AuLaAs [P63/mmc, #194] | r2SCAN | unscreened plasma frequency 1.07 eV | Fermi velocity vF (rms) 3.65 ×10⁵ m/s | resistivity–mean free path product (ρλ) 167 ×10⁻¹⁶ Ω m² | minimum plasma frequency 0.72 eV | ωp,max 1.21 eV | product of resistivity and electron mean free path along the most favourable axis 138 ×10⁻¹⁶ Ω m²
AlInAu6 [C2/m, #12] | r2SCAN | unscreened plasma frequency 7.25 eV | Fermi velocity vF (rms) 10.7 ×10⁵ m/s | resistivity–mean free path product (ρλ) 10.5 ×10⁻¹⁶ Ω m² | minimum plasma frequency 6.60 eV | ωp,max 7.71 eV | product of resistivity and electron mean free path along the most favourable axis 9.52 ×10⁻¹⁶ Ω m²
BiO2 [I41/amd] | r2SCAN | unscreened plasma frequency 3.09 eV | Fermi velocity vF (rms) 5.36 ×10⁵ m/s | resistivity–mean free path product (ρλ) 29.2 ×10⁻¹⁶ Ω m² | minimum plasma frequency 2.18 eV | ωp,max 3.45 eV | product of resistivity and electron mean free path along the most favourable axis 26.5 ×10⁻¹⁶ Ω m²
NbMnPt2 [P4/mmm] | r2SCAN | unscreened plasma frequency 4.08 eV | Fermi velocity vF (rms) 6.07 ×10⁵ m/s | resistivity–mean free path product (ρλ) 20.1 ×10⁻¹⁶ Ω m² | minimum plasma frequency 3.81 eV | ωp,max 4.58 eV | product of resistivity and electron mean free path along the most favourable axis 17.7 ×10⁻¹⁶ Ω m²
Zn3Cr4Y2C3 [C2/c, #15] | r2SCAN | unscreened plasma frequency 0.93 eV | Fermi velocity vF (rms) 1.19 ×10⁵ m/s | resistivity–mean free path product (ρλ) 74.2 ×10⁻¹⁶ Ω m² | minimum plasma frequency 0.82 eV | ωp,max 1.01 eV | product of resistivity and electron mean free path along the most favourable axis 64.5 ×10⁻¹⁶ Ω m²
Cu2InGeTe4 [I-42m] | r2SCAN+rVV10 | unscreened plasma frequency 2.03 eV | Fermi velocity vF (rms) 3.06 ×10⁵ m/s | resistivity–mean free path product (ρλ) 38.7 ×10⁻¹⁶ Ω m² | minimum plasma frequency 1.39 eV | ωp,max 2.28 eV | product of resistivity and electron mean free path along the most favourable axis 31.8 ×10⁻¹⁶ Ω m²
IrMgCl6 [C2, #5] | r2SCAN+rVV10 | unscreened plasma frequency 1.02 eV | Fermi velocity vF (rms) 1.24 ×10⁵ m/s | resistivity–mean free path product (ρλ) 61.8 ×10⁻¹⁶ Ω m² | minimum plasma frequency 0.87 eV | ωp,max 1.19 eV | product of resistivity and electron mean free path along the most favourable axis 48.5 ×10⁻¹⁶ Ω m²
AlAu4La [Cmmm, #65] | r2SCAN | unscreened plasma frequency 5.45 eV | Fermi velocity vF (rms) 7.48 ×10⁵ m/s | resistivity–mean free path product (ρλ) 13.0 ×10⁻¹⁶ Ω m² | minimum plasma frequency 4.68 eV | ωp,max 6.12 eV | product of resistivity and electron mean free path along the most favourable axis 10.9 ×10⁻¹⁶ Ω m²
Ba2Pd2As [C2/m] | r2SCAN+rVV10 | unscreened plasma frequency 1.98 eV | Fermi velocity vF (rms) 3.14 ×10⁵ m/s | resistivity–mean free path product (ρλ) 42.8 ×10⁻¹⁶ Ω m² | minimum plasma frequency 0.82 eV | ωp,max 2.63 eV | product of resistivity and electron mean free path along the most favourable axis 27.0 ×10⁻¹⁶ Ω m²
Ga4InIr3Sr2 [P-4m2, #115] | r2SCAN | unscreened plasma frequency 3.83 eV | Fermi velocity vF (rms) 4.76 ×10⁵ m/s | resistivity–mean free path product (ρλ) 16.9 ×10⁻¹⁶ Ω m² | minimum plasma frequency 2.24 eV | ωp,max 4.42 eV | product of resistivity and electron mean free path along the most favourable axis 12.7 ×10⁻¹⁶ Ω m²
TiPd3Al2 [P4/mmm] | r2SCAN | unscreened plasma frequency 5.20 eV | Fermi velocity vF (rms) 5.17 ×10⁵ m/s | resistivity–mean free path product (ρλ) 10.4 ×10⁻¹⁶ Ω m² | minimum plasma frequency 3.75 eV | ωp,max 5.78 eV | product of resistivity and electron mean free path along the most favourable axis 8.22 ×10⁻¹⁶ Ω m²
Ag2CuMg5 [Pbam, #55] | r2SCAN | unscreened plasma frequency 6.65 eV | Fermi velocity vF (rms) 10.3 ×10⁵ m/s | resistivity–mean free path product (ρλ) 12.1 ×10⁻¹⁶ Ω m² | minimum plasma frequency 6.16 eV | ωp,max 6.91 eV | product of resistivity and electron mean free path along the most favourable axis 11.5 ×10⁻¹⁶ Ω m²
Ti2NiGa2 [P4/mbm] | r2SCAN | unscreened plasma frequency 2.12 eV | Fermi velocity vF (rms) 2.31 ×10⁵ m/s | resistivity–mean free path product (ρλ) 27.0 ×10⁻¹⁶ Ω m² | minimum plasma frequency 1.87 eV | ωp,max 2.56 eV | product of resistivity and electron mean free path along the most favourable axis 20.0 ×10⁻¹⁶ Ω m²
Pt9Mg2Ge [P4/mmm, #123] | r2SCAN | unscreened plasma frequency 4.29 eV | Fermi velocity vF (rms) 3.83 ×10⁵ m/s | resistivity–mean free path product (ρλ) 11.1 ×10⁻¹⁶ Ω m² | minimum plasma frequency 3.60 eV | ωp,max 4.60 eV | product of resistivity and electron mean free path along the most favourable axis 9.80 ×10⁻¹⁶ Ω m²
Au2NiMgO6 [C2/c, #15] | r2SCAN+U | unscreened plasma frequency 1.30 eV | Fermi velocity vF (rms) 1.47 ×10⁵ m/s | resistivity–mean free path product (ρλ) 47.1 ×10⁻¹⁶ Ω m² | minimum plasma frequency 0.71 eV | ωp,max 1.79 eV | product of resistivity and electron mean free path along the most favourable axis 27.2 ×10⁻¹⁶ Ω m²
Pd2Sc [Pnma, #62] | r2SCAN | unscreened plasma frequency 3.76 eV | Fermi velocity vF (rms) 4.64 ×10⁵ m/s | resistivity–mean free path product (ρλ) 17.2 ×10⁻¹⁶ Ω m² | minimum plasma frequency 3.69 eV | ωp,max 3.81 eV | product of resistivity and electron mean free path along the most favourable axis 16.7 ×10⁻¹⁶ Ω m²
TiIn2 [P4/mmm] | r2SCAN | unscreened plasma frequency 4.87 eV | Fermi velocity vF (rms) 6.44 ×10⁵ m/s | resistivity–mean free path product (ρλ) 14.4 ×10⁻¹⁶ Ω m² | minimum plasma frequency 3.77 eV | ωp,max 5.34 eV | product of resistivity and electron mean free path along the most favourable axis 12.0 ×10⁻¹⁶ Ω m²
BaIrPdGa2 [P4/nmm] | r2SCAN | unscreened plasma frequency 4.01 eV | Fermi velocity vF (rms) 4.84 ×10⁵ m/s | resistivity–mean free path product (ρλ) 15.5 ×10⁻¹⁶ Ω m² | minimum plasma frequency 2.95 eV | ωp,max 4.45 eV | product of resistivity and electron mean free path along the most favourable axis 12.8 ×10⁻¹⁶ Ω m²
Ba2PtAuZn [P21/m] | r2SCAN | unscreened plasma frequency 2.57 eV | Fermi velocity vF (rms) 3.32 ×10⁵ m/s | resistivity–mean free path product (ρλ) 27.6 ×10⁻¹⁶ Ω m² | minimum plasma frequency 1.87 eV | ωp,max 3.10 eV | product of resistivity and electron mean free path along the most favourable axis 20.2 ×10⁻¹⁶ Ω m²
AuSr2Si2 [C2/m, #12] | r2SCAN | unscreened plasma frequency 2.45 eV | Fermi velocity vF (rms) 3.71 ×10⁵ m/s | resistivity–mean free path product (ρλ) 33.5 ×10⁻¹⁶ Ω m² | minimum plasma frequency 1.51 eV | ωp,max 3.34 eV | product of resistivity and electron mean free path along the most favourable axis 20.1 ×10⁻¹⁶ Ω m²
In3BiTe4 [Immm, #71] | r2SCAN+rVV10 | unscreened plasma frequency 4.97 eV | Fermi velocity vF (rms) 7.24 ×10⁵ m/s | resistivity–mean free path product (ρλ) 15.6 ×10⁻¹⁶ Ω m² | minimum plasma frequency 4.77 eV | ωp,max 5.18 eV | product of resistivity and electron mean free path along the most favourable axis 14.7 ×10⁻¹⁶ Ω m²
GaSc3CN [P-3m1, #164] | r2SCAN | unscreened plasma frequency 3.44 eV | Fermi velocity vF (rms) 4.02 ×10⁵ m/s | resistivity–mean free path product (ρλ) 20.3 ×10⁻¹⁶ Ω m² | minimum plasma frequency 0.54 eV | ωp,max 4.19 eV | product of resistivity and electron mean free path along the most favourable axis 13.7 ×10⁻¹⁶ Ω m²
CrTiGe [I4/mmm, #139] | r2SCAN | unscreened plasma frequency 3.13 eV | Fermi velocity vF (rms) 3.32 ×10⁵ m/s | resistivity–mean free path product (ρλ) 17.5 ×10⁻¹⁶ Ω m² | minimum plasma frequency 2.53 eV | ωp,max 3.39 eV | product of resistivity and electron mean free path along the most favourable axis 15.0 ×10⁻¹⁶ Ω m²
SmIrIn2 [Cmcm] | r2SCAN | unscreened plasma frequency 4.06 eV | Fermi velocity vF (rms) 4.94 ×10⁵ m/s | resistivity–mean free path product (ρλ) 15.7 ×10⁻¹⁶ Ω m² | minimum plasma frequency 3.64 eV | ωp,max 4.37 eV | product of resistivity and electron mean free path along the most favourable axis 13.1 ×10⁻¹⁶ Ω m²